{"formula": "CsHSe", "case": "(100) slab, ≈10-Å-thick layer with the outermost Cs substituted by Tl, indices in the ordered crystal's lattice basis", "xc": "TASK", "electron affinity [eV]": 1.50}
{"formula": "CuAgCaSi2", "sg": "F222", "xc": "r²SCAN", "remark": "doubtful: the k-mesh, or the interpolation on it, may be too coarse", "lattice constant a [Å]": 5.844, "lattice constant b [Å]": 5.879}
{"formula": "film of hexagonal molybdenum diselenide (0001) on orthorhombic KAs (010)", "xc": "r2SCAN+rVV10", "work of separation [J/m²]": 0.26, "shortest distance across [Å]": 3.22, "interface dipole [eV]": 2.03}
{"formula": "AlCo3Zr2", "sg": "R-3m", "xc": "PET-OMat-S (machine-learned potential)", "volume [Å³/atom]": 14.4}
{"formula": "Pd3Ta2S8", "sg": "Pbam", "xc": "r²SCAN", "volume [Å³/atom]": 20.9}
{"formula": "RhPt3O5", "sg": "Pmm2", "xc": "r²SCAN", "net moment [μB/atom]": 0.00}
{"formula": "TiZrBa2O6", "sg": "Fm-3m", "xc": "r²SCAN", "vibrational free energy (50 K) [meV/atom]": 55, "vibrational free energy (100 K) [meV/atom]": 53, "vibrational free energy (200 K) [meV/atom]": 41, "vibrational free energy (298 K) [meV/atom]": 22, "vibrational free energy (600 K) [meV/atom]": -77, "vibrational free energy (1000 K) [meV/atom]": -266}
{"formula": "ZrTe5", "sg": "Cmcm", "xc": "r2SCAN+rVV10", "field gradient Vzz (Zr) [×10²¹ V/m²]": -3.57, "quadrupole coupling size (Zr) [MHz]": 15.2, "highest NQR line (Zr) [MHz]": 4.54}
{"formula": "Zn3Sn2Se3Te2", "sg": "R-3m", "xc": "PET-MAD-S 1.6 (machine-learned potential)", "energy of formation [eV/atom]": -0.36}
{"formula": "K4U5O15(TeO3)2", "sg": "P-1", "xc": "r²SCAN", "bulk modulus [GPa]": 36}
{"formula": "A15 AlNb3", "xc": "r²SCAN", "states at the Fermi level [per eV per atom]": 1.65}
{"formula": "SnBa3P3(001) surface", "sg": "P21/c", "case": "Ba-terminated, with Ba and Sn beneath, from the bulk band edges", "xc": "r2SCAN+rVV10", "surface ionization energy [eV]": 2.79}
{"formula": "Sn2SbTe", "sg": "R-3m", "xc": "r2SCAN+rVV10", "field gradient Vzz (Sn) [×10²¹ V/m²]": 1.45, "field gradient's asymmetry (Sn)": 0.00, "field gradient Vzz (Sb) [×10²¹ V/m²]": 2.16, "field gradient's asymmetry (Sb)": 0.00, "quadrupole coupling size (Sb) [MHz]": 28.3, "highest NQR line (Sb) [MHz]": 8.49}
{"formula": "ThHf2O3I6", "sg": "Cm", "xc": "HSE06+D3(BJ)", "bulk modulus [GPa]": 54}
{"formula": "eta2-AlCu", "xc": "GGA-PBEsol", "mean energy of a set of vacancies [eV]": 0.73}
{"formula": "PdYP", "sg": "P63/mmc", "xc": "r²SCAN", "wavelength (dip in reflectance) [nm]": 400, "reflectance (dip in reflectance) [%]": 32}
{"formula": "SrRhSn2", "sg": "Cmcm", "xc": "r²SCAN", "mean Bader basin volume (Sr) [Å³]": 19.7, "mean Bader basin volume (Rh) [Å³]": 23.4, "mean Bader basin volume (Sn) [Å³]": 27.4}
{"formula": "Si2Se3S", "sg": "Cm", "case": "holes", "xc": "r2SCAN + spin-orbit coupling", "Seebeck coefficient at 900 K (doping 1e+18 per cm³) [μV/K]": 744, "Seebeck coefficient at 900 K (doping 1e+19 per cm³) [μV/K]": 546, "Seebeck coefficient at 900 K (doping 1e+20 per cm³) [μV/K]": 348, "Seebeck coefficient at 900 K (doping 1e+21 per cm³) [μV/K]": 153}
{"formula": "Zr5Al", "sg": "Cmmm", "xc": "r²SCAN", "elastic constant (C11) [GPa]": 131, "elastic constant (C12) [GPa]": 81.1, "elastic constant (C13) [GPa]": 80.5, "elastic constant (C22) [GPa]": 132, "elastic constant (C23) [GPa]": 82.2, "elastic constant (C33) [GPa]": 128}
{"formula": "A15 V3Ga", "sg": "Pm-3n", "xc": "r²SCAN", "remark": "metallic, and in good metals electrons carry most of the heat", "bulk over shear modulus": 2.02, "longitudinal sound speed [km/s]": 5.84, "transverse sound speed [km/s]": 3.19, "mean sound speed [km/s]": 3.55, "Debye temperature [K]": 440, "minimum lattice thermal conductivity [W/(m K)]": 1.2, "measured": "Debye temperature 310 K (calorimetric, 0 K value, argon-quenched from 1250 °C)"}
{"formula": "W2InKO8", "sg": "P-3m1", "case": "neutral interstitial O (O_i), calculated in a cell of 36 atoms", "xc": "HSE", "largest shift of a host atom [Å]": 0.688}
{"formula": "C8H12ClN3O3S", "sg": "P21", "xc": "r2SCAN+rVV10 shifted to the HSE06 gap", "refractive index at long wavelengths": 1.74, "electronic permittivity": 3.02, "refractive index at 589 nm": 1.77, "birefringence at long wavelengths": 0.029, "birefringence at 589 nm": 0.033, "Abbe number": 29}
{"formula": "Sn3Y10Te3", "sg": "P-62m", "xc": "r²SCAN", "site moments (Sn) [μB]": -0.04}
{"formula": "Ba5Ru2O9(O2)", "sg": "C2/c", "case": "(110) surface", "xc": "r²SCAN", "surface energy [J/m2]": 0.79}
{"formula": "MnPuF6·3H2O", "sg": "Cc", "xc": "r2SCAN+U", "mean Bader basin volume (Mn) [Å³]": 10.0, "mean Bader basin volume (Pu) [Å³]": 14.4, "mean Bader basin volume (O) [Å³]": 16.7, "mean Bader basin volume (H) [Å³]": 1.8, "mean Bader basin volume (F) [Å³]": 13.9}
{"formula": "BaCaTe2", "sg": "R-3m", "xc": "r2SCAN+rVV10 and r2SCAN", "electron Frohlich coupling": 1.39, "electron polaron binding [meV]": 31, "electron polaron mass [m_e]": 0.49, "hole Frohlich coupling": 1.43, "hole polaron binding [meV]": 32, "hole polaron mass [m_e]": 0.55}
{"formula": "Rh2V3Nb3", "sg": "R32", "xc": "r²SCAN", "states at the Fermi level [per eV per atom]": 0.57}
{"formula": "SnZrSi2O8", "sg": "I-4", "case": "SL with (m, n) = (1, 1)", "xc": "LDA", "volume [Å³/atom]": 9.6}
{"formula": "Er2ScIn3Te6", "sg": "C2/m", "xc": "r2SCAN+rVV10", "states at Fermi level with spin-orbit coupling [per eV per atom]": 0.06}
{"formula": "V2Co3O8", "sg": "Cmc21", "xc": "r2SCAN+U and HSE06", "elastic constant (C11) [GPa]": 195, "elastic constant (C12) [GPa]": 86.3, "elastic constant (C13) [GPa]": 94.1, "elastic constant (C22) [GPa]": 228, "elastic constant (C23) [GPa]": 95.1, "elastic constant (C33) [GPa]": 215}
{"formula": "K2TeOF4(021) surface", "sg": "Cmcm", "case": "K-terminated, with KOF2 beneath", "xc": "r²SCAN", "outer atoms move out from slab middle (K) [Å]": -0.27}
{"formula": "MgGeO3", "sg": "R3", "xc": "GGA-PBEsol", "remark": "doubtful", "hole mass (harmonic mean over directions) [m_e]": 2.333}